AuPt3Sb8 [R-3] by r²SCAN -> energy above the ground-state hull 9 meV per atom, cohesive energy of the solid 3.81 eV per atom, N(E_F) 0.30 per eV per atom, band-structure Sommerfeld coefficient γ_band 8.5 mJ/(mol K²), theoretical density 10.32 g cm⁻³, formation energy per atom including spin-orbit coupling -0.396 eV per atom
zinc telluride (ZnTe) [Cmcm] by r2SCAN+rVV10 -> energy above the ground-state hull 271 meV per atom, cohesive energy of the solid 2.36 eV per atom, N(E_F) 0.26 per eV per atom, band-structure Sommerfeld coefficient γ_band 1.24 mJ/(mol K²), theoretical density 6.60 g cm⁻³, formation energy per atom including spin-orbit coupling -0.257 eV per atom [observed: ZnTe (F-43m): cohesive energy = 2.4 eV per atom; ZnTe (cubic, F-43m): density = 5.51 g/cm³ (298 K); ZnTe (zincblende, F-43m): formation enthalpy = -120.5 kJ/mol, or -0.6244 eV/atom (298 K)]
HfNb3Al2C2 [P3m1] by r²SCAN -> energy above the ground-state hull 45 meV per atom, cohesive energy of the solid 6.65 eV per atom, N(E_F) 0.37 per eV per atom, band-structure Sommerfeld coefficient γ_band 6.96 mJ/(mol K²), theoretical density 7.42 g cm⁻³, formation energy per atom including spin-orbit coupling -0.644 eV per atom
SnTi [Pnma] by r²SCAN -> energy above the ground-state hull 181 meV per atom, cohesive energy of the solid 4.16 eV per atom, N(E_F) 0.31 per eV per atom, band-structure Sommerfeld coefficient γ_band 1.46 mJ/(mol K²), theoretical density 6.85 g cm⁻³, formation energy per atom including spin-orbit coupling -0.188 eV per atom
Mn2PdS4 [C2/m] by r²SCAN -> energy above the ground-state hull 67 meV per atom, cohesive energy of the solid 3.92 eV per atom, N(E_F) 0.30 per eV per atom, band-structure Sommerfeld coefficient γ_band 4.90 mJ/(mol K²), theoretical density 4.76 g cm⁻³
Hf3N5Y [Cmcm] by PET-MAD, harmonic, at constant volume, on a structure that the potential relaxed and DFT didn't -> harmonic phonon heat capacity at 298 K calculated with a machine-learned potential 173.7 J/(mol K)
a-Ga0.48In0.28Sn0.24O1.62 by r2SCAN+rVV10 (remark: a learned potential made the glass) -> phonon entropy S_ph (T = 300 K) 2.41 k_B per atom, zero-point energy 67.8 meV per atom
double perovskite Ba2MoNiO6 by r2SCAN+U -> 50 K vibrational entropy 15 J/(mol K), 100 K vibrational entropy 59 J/(mol K), 200 K vibrational entropy 150 J/(mol K), 298 K vibrational entropy 223 J/(mol K), 600 K vibrational entropy 378 J/(mol K), 1000 K vibrational entropy 500 J/(mol K)
TaFeNiPt [Pmmm] by r²SCAN -> energy above the ground-state hull 96 meV per atom, cohesive energy of the solid 6.09 eV per atom, N(E_F) 0.71 per eV per atom, band-structure Sommerfeld coefficient γ_band 6.68 mJ/(mol K²), theoretical density 15.02 g cm⁻³, formation energy per atom including spin-orbit coupling -0.352 eV per atom
V2NiPt3 [Pmm2] by r²SCAN -> energy above the ground-state hull 24 meV per atom, cohesive energy of the solid 5.71 eV per atom, N(E_F) 0.63 per eV per atom, band-structure Sommerfeld coefficient γ_band 8.94 mJ/(mol K²), theoretical density 15.08 g cm⁻³, formation energy per atom including spin-orbit coupling -0.525 eV per atom
FeMo5V6 [Immm] by r²SCAN -> energy above the ground-state hull 25 meV per atom, cohesive energy of the solid 5.17 eV per atom, N(E_F) 0.60 per eV per atom, band-structure Sommerfeld coefficient γ_band 17.0 mJ/(mol K²), theoretical density 8.33 g cm⁻³
Ba3AuIn3 [C2/m] by r²SCAN -> energy above the ground-state hull 74 meV per atom, cohesive energy of the solid 2.99 eV per atom, N(E_F) 0.65 per eV per atom, band-structure Sommerfeld coefficient γ_band 10.71 mJ/(mol K²), theoretical density 6.28 g cm⁻³, formation energy per atom including spin-orbit coupling -0.604 eV per atom
Nb4Zn2C [Fd-3m] by r²SCAN -> energy above the ground-state hull 74 meV per atom, cohesive energy of the solid 5.47 eV per atom, N(E_F) 0.55 per eV per atom, band-structure Sommerfeld coefficient γ_band 9.03 mJ/(mol K²), theoretical density 8.17 g cm⁻³
MgNb2Si2 [P4/mbm] by PBEsol+DMFT -> Sommerfeld parameter γ 8.665 mJ/(mol K²)
Ba2InPt4Sb3 [P-4m2] by r²SCAN -> energy above the ground-state hull 15 meV per atom, cohesive energy of the solid 4.57 eV per atom, N(E_F) 0.54 per eV per atom, band-structure Sommerfeld coefficient γ_band 12.8 mJ/(mol K²), theoretical density 10.53 g cm⁻³, formation energy per atom including spin-orbit coupling -0.855 eV per atom
zinc gallate spinel (ZnGa2O4) by a learned potential, quasi-harmonic to first order, at constant pressure, without any electrons' part, on a structure that the potential relaxed and DFT didn't -> constant-pressure heat capacity at 300 K from a machine-learning potential 130.9 J/(mol K)
ordered In1.75Ga0.25O3 [C2/c] by r²SCAN -> 50 K vibrational entropy 6.0 J/(mol K), 100 K vibrational entropy 23.5 J/(mol K), 200 K vibrational entropy 64.5 J/(mol K), 298 K vibrational entropy 100.0 J/(mol K), 600 K vibrational entropy 176.5 J/(mol K), 1000 K vibrational entropy 238.0 J/(mol K)
BaPd2Sb2 [I4/mmm], ε_[100] = +3.6%, uniaxial by PBEsol+DMFT -> Sommerfeld parameter γ 4.890 mJ/(mol K²)
AlMn5Zr [Pnma] by r²SCAN -> energy above the ground-state hull 83 meV per atom, cohesive energy of the solid 3.73 eV per atom, N(E_F) 0.53 per eV per atom, band-structure Sommerfeld coefficient γ_band 8.75 mJ/(mol K²), theoretical density 6.23 g cm⁻³
AuMoPt2 [P4/mmm] by r²SCAN -> energy above the ground-state hull 51 meV per atom, cohesive energy of the solid 5.34 eV per atom, N(E_F) 0.64 per eV per atom, band-structure Sommerfeld coefficient γ_band 6.08 mJ/(mol K²), theoretical density 17.95 g cm⁻³, formation energy per atom including spin-orbit coupling -0.230 eV per atom
Rh5VZn2 [I4/mmm] by r²SCAN -> energy above the ground-state hull 33 meV per atom, cohesive energy of the solid 4.76 eV per atom, N(E_F) 0.54 per eV per atom, band-structure Sommerfeld coefficient γ_band 10.16 mJ/(mol K²), theoretical density 10.78 g cm⁻³
Co4Ti2Zr3 [C2/m] by r²SCAN -> energy above the ground-state hull 163 meV per atom, cohesive energy of the solid 5.20 eV per atom, N(E_F) 0.70 per eV per atom, band-structure Sommerfeld coefficient γ_band 14.85 mJ/(mol K²), theoretical density 7.02 g cm⁻³
InMoO6Sr2 [P21/c] by r2SCAN+U -> C_V at 50 K 38 J/(mol K), C_V at 100 K 98 J/(mol K), C_V at 200 K 170 J/(mol K), C_V at 298 K 203 J/(mol K), C_V at 600 K 235 J/(mol K), C_V at 1000 K 244 J/(mol K)
Zr2Ni9Sn [P4/mmm] by r²SCAN -> energy above the ground-state hull 23 meV per atom, cohesive energy of the solid 5.03 eV per atom, N(E_F) 0.16 per eV per atom, band-structure Sommerfeld coefficient γ_band 4.4 mJ/(mol K²), theoretical density 9.02 g cm⁻³, formation energy per atom including spin-orbit coupling -0.323 eV per atom